DFT results

Within r²SCAN+rVV10 with HSE06 band edges, 1L-cadmium chloride/1L-zirconium triselenide (remark: this method failed a lab check: barrier for holes) is found to have a valence band offset of ZrSe3 with respect to CdCl2 of 3.15 eV.
1L-MoSSe/1L-platinum diselenide was studied in r²SCAN+rVV10 with HSE06 band edges (remark: this method failed a lab check: barrier for holes), where its valence band offset of PtSe2 with respect to MoSSe equals -0.212 eV.
Within r²SCAN+rVV10 with HSE06 band edges, Mg(OH)2 on SnSb2Te4 (remark: this method failed a lab check: barrier for holes) is found to have a valence band offset of SnSb2Te4 with respect to Mg(OH)2 of 0.738 eV.
Within r²SCAN+rVV10 with HSE06 band edges, 1L-hafnium diselenide/1L-gallium selenide (remark: this method failed a lab check: barrier for holes) is found to have a valence band offset of GaSe with respect to HfSe2 of -0.479 eV.
1L-In2Se3-oct/1L-zirconium triselenide was studied in r²SCAN+rVV10 with HSE06 band edges (remark: unreliable, as it has next to no gap; this method failed a lab check: barrier for holes), where its valence band offset of ZrSe3 with respect to In2Se3-oct equals 0.842 eV.
Within r²SCAN+rVV10 with HSE06 band edges, 1L-SrFI/1L-PtSSe (remark: this method failed a lab check: barrier for holes) is found to have a valence band offset of PtSSe with respect to SrFI of 1.23 eV.
Within r²SCAN+rVV10 with HSE06 band edges, In2Se3-oct on PtO2 (remark: this method failed a lab check: barrier for holes) is found to have a valence band offset of PtO2 with respect to In2Se3-oct of -1.21 eV.
1L-WSTe/1L-molybdenum sulfide selenide was studied in r²SCAN+rVV10 with HSE06 band edges (remark: unreliable, as it has next to no gap; this method failed a lab check: barrier for holes), where its valence band offset of MoSeS with respect to WSTe equals -1.426 eV.